cubic SnTi3N [Pm-3m, cubic] by r²SCAN -> magnetic moment per formula unit 2.9 μB
monoclinic Bi3Co [P2_1/c, monoclinic] by r2SCAN+rVV10 -> magnetic moment per formula unit 0.00 μB
tetragonal SnU [I4_1/amd, tetragonal] by r²SCAN (remark: doubtful: the cell isn't fully relaxed; another spin order may be lower) -> magnetic moment per formula unit 2.95 μB
tetragonal AlMnSi [P4/nmm, tetragonal] by PBEsol -> magnetic moment per formula unit 1.60 μB
cubic MnMg3O4 [Pm-3m, cubic] by PBEsol -> magnetic moment per formula unit 0.00 μB
zircon-type CrYO4 by RPBE -> magnetic moment per formula unit 1.00 μB
orthorhombic Gd3KO2NI3 [Fmmm, orthorhombic] by r2SCAN+rVV10 -> magnetic moment per formula unit 0.00 μB
monoclinic VTiS4 [P2/m, monoclinic] by BEEF-vdW (remark: doubtful: it relaxed to a cell whose proportions differ from the given one's by over 8%; another spin order may be lower) -> magnetic moment per formula unit 1.05 μB